DFT results

| Crystal | Symmetry | Theory | Result |
|---|---|---|---|
| PbBa2S3 | P-3m1, trigonal | DFT (PBEsol) | unit-cell volume (Z = 1) 177.9 Å³; volume per atom 29.65 Å³ |
| AlMn4SiC2 | P-6m2, hexagonal | r2SCAN meta-GGA | cell volume (8 atoms) 86.80 Å³ |